DFT-r2SCAN predicts that SrPtAs [P6_3/mmc, no. 194] has a rms displacement along one axis at 298 K (Sr) of 0.099 Å, a rms displacement along one axis at 298 K (Pt) of 0.100 Å and a rms displacement along one axis at 298 K (As) of 0.110 Å.
DFT-r2SCAN predicts that BiCu3Se4 [Pmn2_1, no. 31] has a rms displacement along one axis at 298 K (Bi) of 0.139 Å, a rms displacement along one axis at 298 K (Cu) of 0.141 Å and a rms displacement along one axis at 298 K (Se) of 0.138 Å.
DFT-r2SCAN gives RuAsP [P2/m, no. 10] a rms displacement along one axis at 298 K (Ru) of 0.050 Å, a rms displacement along one axis at 298 K (As) of 0.057 Å and a rms displacement along one axis at 298 K (P) of 0.061 Å.
r2SCAN+U gives Li6VCl8 [Fm-3m, no. 225] a rms displacement along one axis at 298 K (Li) of 0.167 Å, a rms displacement along one axis at 298 K (V) of 0.101 Å and a rms displacement along one axis at 298 K (Cl) of 0.117 Å.
DFT-r2SCAN predicts that LaZn3As3 [Pnma, no. 62] has a rms displacement along one axis at 298 K (La) of 0.100 Å, a rms displacement along one axis at 298 K (Zn) of 0.110 Å and a rms displacement along one axis at 298 K (As) of 0.092 Å.
DFT-r2SCAN predicts that NaInW2O8 [P2/c, no. 13] has a rms displacement along one axis at 298 K (Na) of 0.109 Å, a rms displacement along one axis at 298 K (In) of 0.074 Å, a rms displacement along one axis at 298 K (W) of 0.068 Å and a rms displacement along one axis at 298 K (O) of 0.089 Å.
DFT-r2SCAN gives La2B8O15 [P2/c, no. 13] a rms displacement along one axis at 298 K (La) of 0.068 Å, a rms displacement along one axis at 298 K (B) of 0.059 Å and a rms displacement along one axis at 298 K (O) of 0.066 Å.
r2SCAN+rVV10 gives ZnGa2Te4 [I-42m, no. 121] a rms displacement along one axis at 298 K (Zn) of 0.125 Å, a rms displacement along one axis at 298 K (Ga) of 0.111 Å and a rms displacement along one axis at 298 K (Te) of 0.108 Å.
r2SCAN+U gives Mn4Nb2O9 [P-3c1, no. 165] a rms displacement along one axis at 298 K (Mn) of 0.084 Å, a rms displacement along one axis at 298 K (Nb) of 0.067 Å and a rms displacement along one axis at 298 K (O) of 0.084 Å.
DFT-r2SCAN gives LiYF4 [I41/a] a rms displacement along one axis at 298 K (Li) of 0.113 Å, a rms displacement along one axis at 298 K (Y) of 0.077 Å and a rms displacement along one axis at 298 K (F) of 0.105 Å.
r2SCAN+rVV10 gives CrTeSe4 [C2/m, no. 12] a rms displacement along one axis at 298 K (Cr) of 0.093 Å, a rms displacement along one axis at 298 K (Te) of 0.102 Å and a rms displacement along one axis at 298 K (Se) of 0.102 Å.
DFT-r2SCAN gives DyZnPO [R-3m, no. 166] a rms displacement along one axis at 298 K (Dy) of 0.067 Å, a rms displacement along one axis at 298 K (Zn) of 0.091 Å, a rms displacement along one axis at 298 K (P) of 0.076 Å and a rms displacement along one axis at 298 K (O) of 0.077 Å.
r2SCAN+rVV10 gives Cs2Mn3Te4 [Ibam, no. 72] a rms displacement along one axis at 298 K (Cs) of 0.155 Å, a rms displacement along one axis at 298 K (Mn) of 0.129 Å and a rms displacement along one axis at 298 K (Te) of 0.129 Å.
DFT-r2SCAN predicts that NaCl-type LiBr has a rms displacement along one axis at 298 K (Li) of 0.184 Å and a rms displacement along one axis at 298 K (Br) of 0.126 Å.
DFT-r2SCAN gives Na4Li5(BO3)3 [C2/c] a rms displacement along one axis at 298 K (Na) of 0.125 Å, a rms displacement along one axis at 298 K (Li) of 0.111 Å, a rms displacement along one axis at 298 K (B) of 0.085 Å and a rms displacement along one axis at 298 K (O) of 0.105 Å.
DFT-r2SCAN predicts that Rh2UO6 [P4_2/mnm, no. 136] has a rms displacement along one axis at 298 K (Rh) of 0.054 Å, a rms displacement along one axis at 298 K (U) of 0.055 Å and a rms displacement along one axis at 298 K (O) of 0.080 Å.
r2SCAN+U gives K2NaCo(NO2)6 [Fm-3, no. 202] a rms displacement along one axis at 298 K (K) of 0.147 Å, a rms displacement along one axis at 298 K (Na) of 0.165 Å, a rms displacement along one axis at 298 K (Co) of 0.093 Å, a rms displacement along one axis at 298 K (N) of 0.109 Å and a rms displacement along one axis at 298 K (O) of 0.142 Å.
DFT-r2SCAN predicts that α-Mg2V2O7 [P21/c] has a rms displacement along one axis at 298 K (Mg) of 0.078 Å, a rms displacement along one axis at 298 K (V) of 0.066 Å and a rms displacement along one axis at 298 K (O) of 0.086 Å.